Calculated properties

We ran DFT-HSE06 on FeCo2NiB2 (iron cobalt nickel boride) [Fmm2, no. 42] (remark: another spin order may be lower) and found that its magnetic moment is 6.89 μB per formula unit.
When LiSrAs [P-6m2] is calculated with r2SCAN+rVV10, the total spin moment is 0.00 μB per formula unit.
We ran DFT-HSE06 on GdSH [P4/nmm, no. 129] (remark: another spin order may be lower) and found that its magnetic moment is 7.00 μB per formula unit.
When Ni3Co4 [I4/mmm] is calculated with DFT-PBEsol, the net magnetic moment per formula unit is 8.53 μB.
When CsFeO2 [Fd-3m] is calculated with DFT-HSE06, the total spin moment is 0.00 μB per formula unit.
We ran DFT-r2SCAN on Al8C3N4 [R3m, no. 160] and found that its magnetic moment per formula unit is 0.00 μB.
When CuMnCl4 (copper manganese chloride) [Cmmm, no. 65] is calculated with AM05 (remark: doubtful: it relaxed to a cell whose proportions differ from the given one's by over 8%; another spin order may be lower), the total spin moment is 4.00 μB/formula unit.
We ran PBE+D3(BJ) on VW3S5Se3 [P3m1, no. 156] (remark: another spin order may be lower) and found that its magnetic moment is 0.81 μB per formula unit.
When L21 Co2ZnGe is calculated with DFT-PBEsol, the magnetic moment is 0.18 μB/formula unit.
We ran DFT-r2SCAN on EuAuAl intermetallic [Pnma, no. 62] and found that its magnetic moment is 0.00 μB per formula unit.
When AgNi4O8 (silver nickel oxide) [I4/m, no. 87] is calculated with DFT-r2SCAN, the total spin moment is 1.00 μB/formula unit.
We ran DFT-PBEsol on ReWS2Se2 [P-6m2, no. 187] and found that its total spin moment is 0.00 μB per formula unit.
We ran DFT-r2SCAN on RhPdAuIn2 intermetallic [Cmmm, no. 65] and found that its magnetic moment is 0.00 μB/formula unit.
We ran r2SCAN+rVV10 on Ge3Te2Cl6 [P-3, no. 147] and found that its net moment is 0.00 μB/formula unit.
When Nb8Rh8GaGe7 [F-43m] is calculated with DFT-r2SCAN, the total spin moment is 0.00 μB/formula unit.
We ran DFT-HSE06 on TmCuGe (thulium copper germanide) [P6_3mc, no. 186] (remark: other calculations of this phase find no net moment) and found that its net magnetic moment is 2.01 μB/formula unit.
We ran B3LYP on Ba4Ru3O10 [Cmce] (remark: in its own antiferromagnetic order) and found that its total magnetic moment is 0.00 μB/formula unit.
When CuFeBa4O4F4 [Cmmm, no. 65] is calculated with DFT-r2SCAN (remark: another spin order may be lower), the net moment is 3.00 μB per formula unit.
When scheelite-type W2SmNaO8 [I-4, no. 82] is calculated with r2SCAN+rVV10 (remark: 4f moments left out), the total spin moment is 0.00 μB per formula unit.
We ran r2SCAN+rVV10 on Na2Se (sodium selenide) [P4/nmm, no. 129] and found that its net magnetic moment is 0.00 μB/formula unit.
When Sc2NiAs (scandium nickel arsenide) [Cmcm, no. 63] is calculated with DFT-r2SCAN, the net magnetic moment per formula unit is 0.00 μB.
We ran optB86b-vdW on GeBrCl [Pc, no. 7] and found that its net magnetic moment is 0.00 μB/formula unit.
When Cs2HgZnF6 [Fm-3m] is calculated with DFT-HSE06, the magnetic moment is 0.00 μB per formula unit.
When Mn2Co4Ga intermetallic [Pmmn, no. 59] is calculated with DFT-r2SCAN, the net magnetic moment is 11.38 μB per formula unit.
We ran r2SCAN+U on Mn2PtO6 (manganese platinum oxide) [Pnnm, no. 58] and found that its net moment per formula unit is 0.00 μB.
When Os2PbO4N2 [C2/m, no. 12] is calculated with DFT-r2SCAN, the total magnetic moment per formula unit is 0.00 μB.
When Sr4Ca2Cd3 intermetallic [I4/mcm, no. 140] is calculated with DFT-r2SCAN, the magnetic moment is 0.00 μB/formula unit.
When Be2SiO4 [Cc, no. 9] is calculated with DFT-HSE06, the magnetic moment per formula unit is 0.00 μB.
We ran DFT-HSE06 on Fe2B3 (iron boride) [Cmcm, no. 63] (remark: other calculations of this phase find no net moment) and found that its net moment per formula unit is 6.38 μB.
When NaLiS2 (sodium lithium sulfide) [P6_3/mmc, no. 194] is calculated with DFT-r2SCAN, the net moment is 0.00 μB per formula unit.
We ran DFT-r2SCAN on LiThRuSn intermetallic [F-43m, no. 216] and found that its total magnetic moment per formula unit is 0.00 μB.
We ran optB86b-vdW on AlCl2F [Immm] and found that its net moment is 0.00 μB per formula unit.